Simulation summary

Crystal; Symmetry; Functional; Reflectance (450 nm) [%]; Reflectance (550 nm) [%]; Reflectance (633 nm) [%]; Reflectance (650 nm) [%]
tetragonal Pd5GaSi; P4/mmm; DFT (r2SCAN); 60; 64; 62; 61
tetragonal Y2Rh5CuB2; P4/mbm; DFT (r2SCAN); 48; 53; 58; 58
tetragonal ScPt6Al; P4/mmm; DFT (r2SCAN); 64; 55; 56; 55
orthorhombic Sc5Ir2Au2; Cmce; DFT (r2SCAN); 49; 50; 57; 58
tetragonal CeRh2B2C; I4/mmm; DFT (r2SCAN); 48; 54; 56; 57
tetragonal Ba2Mg4InSn3; P-4m2; DFT (r2SCAN); 53; 50; 41; 40
Hf2C; Fd-3m; DFT (r2SCAN); 44; 46; 51; 51
tetragonal Y2Mg; P4/mmm; DFT (r2SCAN); 56; 49; 47; 48
tetragonal Ta5Rh4Ir; P4/mmm; DFT (r2SCAN); 56; 56; 51; 50
Ca2MgZn4In3; P-4m2; DFT (r2SCAN); 55; 60; 54; 52
orthorhombic Sr2PdPtIn4; Amm2; DFT (r2SCAN); 53; 51; 52; 53
monoclinic Pt3Sn2Ge2; C2/m; DFT (r2SCAN); 53; 55; 57; 57
monoclinic La2Ir2Al; C2/c; DFT (r2SCAN); 48; 47; 51; 53
tetragonal Ba2Ag3GaGe4; P-4m2; DFT (r2SCAN); 48; 49; 46; 47
Ti3GaC2 MAX phase; -; DFT (r2SCAN); 49; 50; 49; 50
V3WMo8; Immm; DFT (r2SCAN); 58; 58; 58; 59
hexagonal WCo3; P-6m2; DFT (r2SCAN); 62; 68; 70; 70
tetragonal MoZn2Al; P4/mmm; DFT (r2SCAN); 40; 39; 42; 42
tetragonal La2NiIr3Al4; P-4m2; DFT (r2SCAN); 55; 50; 51; 52
monoclinic Ca3Ni4Ga7; C2/m; DFT (r2SCAN); 56; 61; 63; 63
trigonal Hf2Rh3Zn; P-3m1; DFT (r2SCAN); 39; 38; 45; 47
cubic La2RuAg; Fm-3m; DFT (r2SCAN); 51; 57; 56; 56
tetragonal Ta2RhB2; P4/mbm; DFT (r2SCAN); 48; 49; 50; 50
orthorhombic Y2InAs; Cmcm; r2SCAN+rVV10; 38; 36; 42; 42